According to GGA-PBEsol, CsPbO6I (space group P312) has a computed direct band gap of 1.700 eV.
According to GFN1-xTB (tight binding), SiC (space group P3m1) has a computed direct band gap of 2.930 eV. As measured, SiC (cubic, F-43m) has a smallest direct gap of 6.0 eV (300 K).
At the HSE level, Ba<sub>4</sub>O<sub>2</sub>TeSe (space group Amm2) shows a computed direct band gap of 2.506 eV and a median optical transition energy of 6.473 eV.
At the evGW0@r²SCAN level, calcium palladium hydride (Ca<sub>2</sub>PdH<sub>4</sub>) (space group I4/mmm) shows a computed direct band gap of 0.827 eV.
According to DSH, chalcopyrite-type CuPN<sub>2</sub> has a computed direct band gap of 4.545 eV.
According to DD-r²SCANH, YGaAl2N4 (space group Pmm2) has a computed direct band gap of 4.178 eV.
At the LDA level, NaCdPO<sub>4</sub> (space group I-4) (under biaxial strain of -3% in the (100) plane) shows a computed direct band gap of 3.840 eV.
At the GFN1-xTB (tight binding) level, SnPt<sub>4</sub>S<sub>3</sub>Se<sub>7</sub> (space group P3m1) (under biaxial strain of -2.25% in the (0001) plane) (remark: doubtful: the result may owe much to the strain of another method's geometry) shows a computed direct band gap of 0.584 eV.
According to WC, CaB<sub>2</sub>O<sub>4</sub> (space group Cccm) has a computed direct band gap of 5.614 eV.
According to optB86b-vdW, RbIn2BiI6 (space group R3) has a computed direct band gap of 2.046 eV.
At the DSH level, hafnium tin selenide (HfSn<sub>2</sub>Se<sub>6</sub>) (space group P-3m1) shows a computed direct band gap of 1.864 eV.
At the revPBE0+SOC level, cesium potassium sodium telluride (CsKNa<sub>2</sub>Te<sub>2</sub>) (space group P-3m1) shows a computed direct band gap of 3.451 eV.
At the HSE level, barium lanthanum hafnium oxide (BaLa<sub>2</sub>HfO<sub>6</sub>) (space group R3) (in the SrLa<sub>2</sub>HfO<sub>6</sub> lattice) shows a computed direct band gap of 5.974 eV.
According to HSE, Sc<sub>2</sub>Al<sub>2</sub>B<sub>3</sub>N<sub>7</sub> (space group Imm2) has a computed direct band gap of 2.577 eV.
At the DD-RSH-CAM level, potassium thallium tantalum oxide (KTl<sub>2</sub>TaO<sub>4</sub>) (space group Cm) (under biaxial strain of -1.5% in the (001) plane) shows a computed direct band gap of 4.905 eV.
According to M06-HF, CdSiN2 (space group I-42d) (at 8 GPa) has a computed direct band gap of 10.59 eV.